First-principles data

monoclinic Ti₂TeSe₆ (space group No. 12) by r2SCAN + SOC (remark: The undoped crystal's own electrons and holes change the coefficient by 10 μV/K or more up to 10¹⁹ per cm³ at 300 K, up to 10²⁰ at 600 K and up to 10²⁰ at 900 K, and the second set's often at heavier doping and lower temperature too. Those values hang on the gap, and on giving electrons and holes the same relaxation time. r2SCAN usually makes a gap too narrow. HSE06 gives these bands a gap of 0.38 eV) -> Seebeck coefficient along the most conductive principal axis at room temperature without doping -67 uV/K, Seebeck coefficient along the most conductive principal axis at 600 K without doping -50 uV/K, Seebeck coefficient along the most conductive principal axis at 900 K without doping -18 uV/K, undoped Seebeck coefficient along the second-best conducting direction at room temperature 119 uV/K, undoped Seebeck coefficient along the second-best conducting direction at 600 K 78 uV/K, undoped Seebeck coefficient along the second-best conducting direction at 900 K 44 uV/K
tetragonal Cu₅Ag₂ (space group No. 139) by r²SCAN (remark: metallic, and in good metals electrons carry most of the heat) -> Pugh's ratio B/G 4.46, vl 4.29 km/s, transverse sound velocity 1.78 km/s, average acoustic velocity 2.02 km/s, Debye temperature 255 K, κ_min 0.79 W/(m·K)
Ba2SrFeO6 (space group Fm-3m) by r2SCAN+U -> rigidity modulus 44.0 GPa, elastic modulus (E) 116 GPa, Poisson ratio 0.32, volumetric mass density 5.71 g/cm^3, bulk modulus 110 GPa, universal elastic anisotropy (AU) 1.4
monoclinic SrCa₂Zr₆N₉ (space group No. 12) by r²SCAN -> magnetic moment 0.00 Bohr magnetons per atom
tetragonal SrPr₂Sc₂O₇ (space group No. 139) by MACE-MPA-0 (machine-learned potential) (remark: without LO-TO splitting) -> highest-frequency Γ mode without LO–TO splitting 685 1/cm
GaAl6P2As5 (space group R3m), neutral As vacancy (site 3 of 5), 42-atom cell, from the pure elements by HSE06 (remark: doubtful: it includes the strain energy of another functional's geometry) -> energy of formation 4.48 eV
monoclinic Mg₈Rh₂Au (space group No. 12) by r²SCAN -> reflectivity for light of wavelength 450 nm 61 %, reflectivity for light of wavelength 550 nm 61 %, reflectivity for light of wavelength 633 nm 59 %, reflectivity for light of wavelength 650 nm 60 %
tetragonal Sc₃Ni₂Al (space group No. 123) by r²SCAN -> N_3d(EF) of Sc in states/(eV·Sc atom) 0.55, N_3d(EF) of Ni in states/(eV·Ni atom) 0.53, N_3p(EF) of Al in states/(eV·Al atom) 0.35
tetragonal MgAu₇Al₂ (space group No. 139) by r²SCAN -> abs. cross section per particle volume (small sphere in water, 400–700 nm) 16 μm²/μm³, abs. cross section per particle volume (small sphere in water, 700–1350 nm) 1.7 μm²/μm³
orthorhombic Ba₇ZrCa₄Au₄ (space group No. 44), far pair by PBEsol -> N(E) within ~0.4 eV of EF 1.026 states/eV per atom
hexagonal HoCuGe (space group No. 194) by r²SCAN -> interband contribution to ε2 at 3 eV 8.1, interband contribution to ε2 at 5 eV 10
orthorhombic La₃ScS₄ (space group No. 65), on the lattice of La3YS4 by r²SCAN -> intrinsic resistivity at 300 K 37.6 micro-ohm cm
Ca2MgIr4Ge3 (space group P-4m2) by r²SCAN -> interband contribution to ε2 at 0.5 eV 59, interband contribution to ε2 at 0.75 eV 38, interband contribution to ε2 at 1 eV 28, interband contribution to ε2 at 1.25 eV 28, interband contribution to ε2 at 1.5 eV 23, interband contribution to ε2 at 2 eV 19
orthorhombic Hf₂Zr₂CN (space group No. 65) by PBEsol+SOC -> N(E) within ~0.2 eV of EF 0.566 states/eV per atom
Fe2Co3Ge (space group P-3m1), (0001) surface, ending in half a plane of Ge over Co by r²SCAN -> site-projected magnetic moment of the outermost Co atoms 1.89 μ_B, site-projected magnetic moment of the outermost Fe atoms 3.06 μ_B
orthorhombic RuAs₄ (space group No. 20) by HSE06 -> cell volume per atom 18.6 Å³/atom
monoclinic NaLiTeSe₃ (space group No. 11) by r2SCAN + SOC -> valence-band spin-splitting energy 0.00 meV, spin-splitting coefficient αVB 0.00 eV Å, spin-orbit-induced spin splitting in the conduction band 0.00 meV, coefficient α of the linear-in-k spin splitting in the conduction band 0.00 eV Å
cubic ScAs(100)/tetragonal SnO₂(100) by r2SCAN+rVV10 -> smallest cross-interface atomic separation 1.94 Å, potential step due to the interface dipole -1.63 eV
triclinic C₁₈H₂₄MgN₂O₁₀ (space group No. 2) by r2SCAN+rVV10 -> main component Vzz of the EFG tensor at N -5.49 ×10²¹ V/m², electric field gradient asymmetry η at the nitrogen nucleus 0.76, N NQCC (absolute value) 2.72 MHz, N NQR frequency ν_NQR (highest line) 2.56 MHz, main component Vzz of the EFG tensor at Mg 0.44 ×10²¹ V/m², electric field gradient asymmetry η at the magnesium nucleus 0.78
orthorhombic DyMnO₃ by r2SCAN+U -> Δa/a0 in percent at a ΔV/V0 of 1% 0.43, axial strain εb (%) at a volume strain of 1% 0.21, percentage change in lattice constant c for a volume change of 1% 0.36
orthorhombic CaLaGaO₄ (space group No. 62), hole carriers by HSE06 + SOC (remark: The holes are so heavy that they may hop rather than move in bands, which the calculation assumes) -> absolute Seebeck coefficient S(T = 600 K) at doping level N = 1e+18 cm⁻³ 800 uV/K, absolute Seebeck coefficient S(T = 600 K) at doping level N = 1e+19 cm⁻³ 602 uV/K, absolute Seebeck coefficient S(T = 600 K) at doping level N = 1e+20 cm⁻³ 403 uV/K, absolute Seebeck coefficient S(T = 600 K) at doping level N = 1e+21 cm⁻³ 207 uV/K
monoclinic Mg₃Pt₂Zn₂ (space group No. 12) by r²SCAN -> plasma energy ħω_p 7.38 eV, RMS Fermi velocity 10.4 ×10⁵ m/s, ρλ 9.60 ×10⁻¹⁶ Ω m², smallest intraband plasma frequency 7.29 eV, maximum Drude plasma frequency 7.45 eV, ρλ product along the best axis 9.56 ×10⁻¹⁶ Ω m²
VOF2 (space group P2) by r2SCAN+U -> valence-band hole effective mass at an angle of 15° to a 47 m0
NiB4O7 (space group Cmcm) by r2SCAN+U -> compression modulus 236 GPa
Sm-type Y by r²SCAN -> compression modulus 41 GPa; vs experimental value: Y (P63/mmc): bulk modulus = 40.7 GPa
tetragonal Pt₆GaSn (space group No. 123) by r²SCAN (remark: metallic, and in good metals electrons carry most of the heat) -> Pugh's ratio B/G 3.07, vl 4.28 km/s, transverse sound velocity 2.04 km/s, average acoustic velocity 2.29 km/s, Debye temperature 273 K, κ_min 0.74 W/(m·K)
monoclinic LiPbMgCl₅ (space group No. 15) by r2SCAN+rVV10 -> minimum lithium–chlorine bond distance d_min 2.27 Å, minimum magnesium–chlorine bond distance d_min 2.44 Å, minimum lead–chlorine bond distance d_min 2.90 Å
orthorhombic CuScHfSe₄ (space group No. 74) by HSE06 + SOC -> S_undoped(300 K) with DOS scattering -514 uV/K, S_undoped(600 K) with DOS scattering -301 uV/K, S_undoped(900 K) with DOS scattering -213 uV/K
tetragonal Zr₄Cu₂Si₅S₃ (space group No. 99) by r2SCAN+rVV10 -> magnetic moment 0.00 Bohr magnetons per atom
orthorhombic LiRhSnO₄ (space group No. 74) by r²SCAN -> Pugh's ratio B/G 1.91, vl 5.79 km/s, transverse sound velocity 3.22 km/s, average acoustic velocity 3.58 km/s, Debye temperature 470 K, κ_min 1.3 W/(m·K)
monoclinic TlV₅S₈ (space group No. 8) by r2SCAN and PBEsol+U -> 46 component of the elastic stiffness tensor in Voigt notation 12.0 GPa
cubic LiNbFeSn (space group No. 216) by r2SCAN + SOC -> valence-band spin-splitting energy 0.00 meV, spin-orbit-induced spin splitting in the conduction band 0.00 meV, coefficient α of the linear-in-k spin splitting in the conduction band 0.05 eV Å